DFT results

formula & symmetry & functional & energy above hull [meV/atom] & cohesive energy [eV/atom] & density [g/cm³] & formation energy with spin-orbit coupling [eV/atom] \\
\hline
Br5 Cs1 Pu1 & P$\bar{1}$ & r2SCAN+rVV10 & 38 & 3.45 & 5.12 & -1.763 \\